Computed values

monoclinic C3H8N4O2 (space group P21/c); r²SCAN+rVV10; ratio of bulk modulus to shear modulus: 2.31; longitudinal speed of sound: 3.86 km s⁻¹; transverse wave speed c_T: 2.02 km s⁻¹; average sound speed v_avg: 2.26 km s⁻¹; Debye temperature (Θ_D): 332 K; lower limit of lattice thermal conductivity: 1.1 W/mK